PBEsol+DMFT gives V5ReFe4 (P4/mmm, No. 123) a largest lasting moment of a d shell in the paramagnet of 0.699 μB, a largest instantaneous moment of a d shell of 1.881 μB and a mass enhancement of the quasiparticles of 1.744.
PBEsol+DMFT gives VMo2P3 (R32) a largest lasting moment of a d shell in the paramagnet of 0.221 μB, a largest instantaneous moment of a d shell of 1.827 μB and a mass enhancement of the quasiparticles of 1.168.
PBEsol+DMFT gives CrTi5MoN7 (R3m, No. 160) a largest lasting moment of a d shell in the paramagnet of 2.039 μB and a largest instantaneous moment of a d shell of 2.540 μB.
PBEsol+DMFT predicts that HfTiGe (P4/nmm) has a largest lasting moment of a d shell in the paramagnet of 0.274 μB, a largest instantaneous moment of a d shell of 1.657 μB and a mass enhancement of the quasiparticles of 1.227.
PBEsol+DMFT predicts that PdTe2 (P-3m1, No. 164) has a largest lasting moment of a d shell in the paramagnet of 0.013 μB, a largest instantaneous moment of a d shell of 0.818 μB and a mass enhancement of the quasiparticles of 1.018.
PBEsol+DMFT gives Ni3FeS4 (I-42m) a largest lasting moment of a d shell in the paramagnet of 0.666 μB, a largest instantaneous moment of a d shell of 1.969 μB and a mass enhancement of the quasiparticles of 1.536.
PBEsol+DMFT predicts that HfV2N (Cmc2_1, No. 36) (in the HfTi2N lattice) has a largest lasting moment of a d shell in the paramagnet of 0.942 μB, a largest instantaneous moment of a d shell of 2.140 μB and a mass enhancement of the quasiparticles of 1.768.
PBEsol+DMFT predicts that Co6Al2BC (R-3m, No. 166) has a largest lasting moment of a d shell in the paramagnet of 0.277 μB, a largest instantaneous moment of a d shell of 1.437 μB and a mass enhancement of the quasiparticles of 1.716.
PBEsol+DMFT gives Ta2NbSi2 (P4/mbm, No. 127) a largest lasting moment of a d shell in the paramagnet of 0.106 μB, a largest instantaneous moment of a d shell of 1.717 μB and a mass enhancement of the quasiparticles of 1.047.
PBEsol+DMFT predicts that Ni2Se3 (R-3, No. 148) has a largest lasting moment of a d shell in the paramagnet of 0.151 μB, a largest instantaneous moment of a d shell of 1.089 μB and a mass enhancement of the quasiparticles of 1.245.
PBEsol+DMFT predicts that Ti2NbWC3 (Cm, No. 8) has a largest lasting moment of a d shell in the paramagnet of 0.051 μB, a largest instantaneous moment of a d shell of 1.677 μB and a mass enhancement of the quasiparticles of 1.055.
PBEsol+DMFT gives a neutral Si vacancy (4-fold site) in Y2Ni4AlSi3 (P-4m2) (30-atom cell) a largest lasting moment of a d shell in the paramagnet of 0.075 μB and a largest instantaneous moment of a d shell of 0.982 μB.
PBEsol+DMFT gives a (001)-oriented AgNiO2 surface (C2/c, No. 15) (slab thickness = 5.0 Å) a largest lasting moment of a d shell in the paramagnet of 1.190 μB and a largest instantaneous moment of a d shell of 1.491 μB.
PBEsol+DMFT predicts that Mg2Fe3In (R-3m, No. 166) has a largest lasting moment of a d shell in the paramagnet of 1.794 μB, a largest instantaneous moment of a d shell of 2.318 μB and a mass enhancement of the quasiparticles of 4.630.
PBEsol+DMFT predicts that ScZrRh2 (P4/mmm, No. 123) has a largest lasting moment of a d shell in the paramagnet of 0.066 μB, a largest instantaneous moment of a d shell of 1.211 μB and a mass enhancement of the quasiparticles of 1.066.
PBEsol+DMFT predicts that Ba3Nb2SnO9 (P-3m1, No. 164) (-1% isotropic strain within the (10-10) plane) has a largest lasting moment of a d shell in the paramagnet of 0.392 μB, a largest instantaneous moment of a d shell of 1.499 μB and a mass enhancement of the quasiparticles of 1.408.
PBEsol+DMFT gives Rh5Co (P-3m1, No. 164) (+1% isotropic strain within the (0001) plane) a largest lasting moment of a d shell in the paramagnet of 1.020 μB, a largest instantaneous moment of a d shell of 1.769 μB and a mass enhancement of the quasiparticles of 1.664.
PBEsol+DMFT gives CaTi2Pt3 (P4/mmm, No. 123) a largest lasting moment of a d shell in the paramagnet of 0.208 μB, a largest instantaneous moment of a d shell of 1.581 μB and a mass enhancement of the quasiparticles of 1.141.
PBEsol+DMFT predicts that LaFe2Si (R-3m, No. 166) has a largest lasting moment of a d shell in the paramagnet of 1.166 μB, a largest instantaneous moment of a d shell of 2.025 μB and a mass enhancement of the quasiparticles of 2.859.
PBEsol+DMFT predicts that a (110)-oriented MnAgAl2 surface (P4/mmm, No. 123) (slab thickness = 5.9 Å) has a largest lasting moment of a d shell in the paramagnet of 3.290 μB and a largest instantaneous moment of a d shell of 3.472 μB.
PBEsol+DMFT gives NbPt2Se4Te2 (Cm) a largest lasting moment of a d shell in the paramagnet of 0.236 μB, a largest instantaneous moment of a d shell of 1.722 μB and a mass enhancement of the quasiparticles of 1.098.
PBEsol+DMFT gives LuCu6Se8 (Fm-3m, No. 225) a largest lasting moment of a d shell in the paramagnet of 0.000 μB, a largest instantaneous moment of a d shell of 0.334 μB and a mass enhancement of the quasiparticles of 1.002.
PBEsol+DMFT gives CrAuTe4 (P2/m, No. 10) a largest lasting moment of a d shell in the paramagnet of 3.252 μB and a largest instantaneous moment of a d shell of 3.486 μB.
PBEsol+DMFT predicts that Pd substituting for Ti in geikielite (MgTiO3) (R-3) (1 in 8) has a largest lasting moment of a d shell in the paramagnet of 0.000 μB and a largest instantaneous moment of a d shell of 1.098 μB.
PBEsol+DMFT gives Fe2PdNi6 (C2/m, No. 12) a largest lasting moment of a d shell in the paramagnet of 2.534 μB and a largest instantaneous moment of a d shell of 2.754 μB.
PBEsol+DMFT predicts that TaCo4Al5 (P4/mmm, No. 123) (-0.5% isotropic strain within the (001) plane) has a largest lasting moment of a d shell in the paramagnet of 0.177 μB, a largest instantaneous moment of a d shell of 1.319 μB and a mass enhancement of the quasiparticles of 1.328.
PBEsol+DMFT predicts that HfPtNiGa (P-6m2, No. 187) has a largest lasting moment of a d shell in the paramagnet of 0.056 μB, a largest instantaneous moment of a d shell of 1.023 μB and a mass enhancement of the quasiparticles of 1.088.